* monoclinic CsNaBe2O3 (Cm): r2SCAN+rVV10 heat of formation -2.3 eV per atom
* hexagonal Sr2UN3Cl (P63/mmc): r2SCAN heat of formation -1.8 eV per atom